Calculated properties

r²SCAN+U+rVV10 run on Rb2KCrBr6 in P21/c, No. 14 finished: unit-cell volume = 663.6 Å³, number of atoms in the cell = 20